Simulation summary

Compound; Space group; Functional; Remark; Result
TaWB4; P-6m2; PET-OMat-S (machine-learned potential); -; cell volume (Z = 2) 114.3 Å³
Hg5MgS3Se3; P3m1; N12; -; "cell volume 323.8 Å³; number of formula units Z 1; volume per atom 26.99 Å³"
Mg2SnGeN4; No. 7; DFT-r2SCAN; -; "cell volume (16 atoms) 204.8 Å³; volume per atom 12.80 Å³"
V2CdBr6; No. 12; DFT (LDA); not the ground state; "cell volume (Z = 2) 448.3 Å³; volume per atom 24.91 Å³"
Ca2PdZn3Ga4; No. 115; DFT-r2SCAN; -; cell volume (Z = 1) 188.1 Å³
CdHgSeTe; No. 160; Stillinger-Weber (force field); -; "cell volume (hexagonal axes) 368.1 Å³; number of formula units Z 3"
ordered Hf0.75Ti0.25O2; No. 71; DFT-PBEsol; -; "cell volume 284.2 Å³; number of atoms in the cell 24; volume per atom 11.84 Å³"
C3H9In; No. 86; PET-OMat-S+D3(BJ) (machine-learned potential); -; "cell volume 1023 Å³; number of formula units Z 8"
spinel dilithium molybdate; -; PET-OMAD-S (machine-learned potential); -; cell volume (Z = 8) 591.2 Å³
ZnCd5Se6; No. 5; optPBE-vdW; -; cell volume (Z = 2) 621.7 Å³
W4Mn3; R-3m; DFT-PBEsol; -; "cell volume (hexagonal axes) 289.4 Å³; number of formula units Z 3; volume per atom 13.78 Å³"
MgCoO2; No. 31; PET-OMat-S (machine-learned potential); -; "cell volume 98.08 Å³; number of formula units Z 2"
Hg2Sn2Sb3As; No. 5; r²SCAN+rVV10; -; "cell volume 522.9 Å³; number of formula units Z 2"
dititanium oxide; No. 58; optB86b-vdW; -; "cell volume 72.01 Å³; number of formula units Z 2; volume per atom 12.00 Å³"
KNbS3; No. 160; DFT-PBE; -; "cell volume (hexagonal axes) 363.1 Å³; number of atoms in the cell 15; volume per atom 24.20 Å³"
Cu5S4Te; Cm; PET-MAD-S 1.6 (machine-learned potential); -; "cell volume 370.4 Å³; number of formula units Z 2; volume per atom 18.52 Å³"
Ba2Ca2TiRuO8; Amm2; SevenNet-l3i5 (machine-learned potential); -; "cell volume 403.5 Å³; number of formula units Z 2"
ScOs2; No. 227; r²SCAN+rVV10; -; cell volume (Z = 8) 394.3 Å³
Ce3ZrO7; No. 63; r²SCAN+U; -; "cell volume 646.4 Å³; number of atoms in the cell 44; volume per atom 14.69 Å³"
Tl5AsBr8; No. 216; r²SCAN+rVV10; -; "cell volume (56 atoms) 2251 Å³; volume per atom 40.20 Å³"
BaAg2Sn3; No. 191; SevenNet-l3i5 (machine-learned potential); -; "cell volume 168.1 Å³; number of formula units Z 1"
K3CdB5O10; No. 14; optB86b-vdW; -; "cell volume 1021 Å³; number of formula units Z 4"
ScPS2Se2; No. 5; r²SCAN+D3(BJ); -; cell volume (Z = 2) 291.4 Å³
Zr9Pd11; No. 87; EAM (force field); -; cell volume (40 atoms) 764.5 Å³
B32 LiIn; -; PBEsol+SOC; -; "cell volume 310.9 Å³; number of formula units Z 8"
WVN2; P-6; PET-MAD-S 1.6 (machine-learned potential); -; cell volume (12 atoms) 112.6 Å³
PbTaO3; No. 221; TPSS; -; "cell volume 66.99 Å³; number of atoms in the cell 5"
RhZnIn2; No. 194; DFT-r2SCAN; -; "cell volume 146.2 Å³; number of atoms in the cell 8"
NbVO5; No. 31; PET-MAD-S 1.6 (machine-learned potential); -; cell volume (14 atoms) 184.1 Å³
Zr3W2; No. 139; DFT-r2SCAN; -; "cell volume (10 atoms) 198.3 Å³; volume per atom 19.83 Å³"
NdAuOS; P4/nmm; MACE-MPA-0 (machine-learned potential); -; cell volume (Z = 2) 141.2 Å³
KAuMnS2; No. 119; PET-OMat-S (machine-learned potential); not the ground state; "cell volume 232.4 Å³; number of atoms in the cell 10"